Au (space group Fm-3m), -1.5% biaxial strain in the (111) plane; DFT (r2SCAN); near-Fermi-level density of states (DOS, window half-width ≈ 0.2 eV): 0.270 states/eV per atom; average Fermi velocity: 14.26 10⁵ m/s; half-trace of the in-plane stress tensor (compression negative): -2.079 GPa
SrP2O6 (space group P2_1/c, #14); DFT (r2SCAN); mean atomic volume: 14 A^3/atom
Li5AlS4 (space group Pmmn); DFT (r2SCAN); valence-band separation E_v1 − E_v2: 0.00 eV
NdMoReO8 (space group P21/c); r2SCAN shifted to the HSE06 gap (remark: 4f levels left out); threshold energy for direct absorption of 1 per micrometer: 5.04 eV; computed absorption onset energy minus bandgap: 0.09 eV; threshold energy for direct absorption of 10 per micrometer: 5.43 eV; direct absorption coefficient at 589 nm: 0.00 per μm; photovoltaic efficiency limit of a 0.5 μm film from direct optical transitions: 0.0 %